[r²SCAN with HSE06 band edges] MgZnS2 [Pmc21], Zn vacancy (remark: further charges may be stable): zero-phonon line energy E_ZPL for capture of an electron by the defect with charge -1 = 1.98 eV, lattice relaxation energy for electron capture by the -1 charge state = 0.47 eV, average vibrational quantum for electron capture by a centre of charge -1 = 33 meV, lower bound on the Huang–Rhys factor S for electron capture in charge state -1 = 14.3, classical CC-diagram barrier to nonradiative electron trapping by a defect of charge -1 = 1.20 eV, free-to-bound emission peak (radiative electron capture, initial q = -1) = 1.51 eV
[r²SCAN with HSE06 band edges] SrSnSi3O9 [P-6c2], Li on Sr's site (remark: further charges may be stable): zero-phonon line energy E_ZPL for capture of an electron by the defect with charge 0 = 4.05 eV, lattice relaxation energy for electron capture by the 0 charge state = 1.41 eV, free-to-bound emission peak (radiative electron capture, initial q = 0) = 2.64 eV, luminescence band width at 300 K for capture of an electron by the defect with charge 0 = 0.82 eV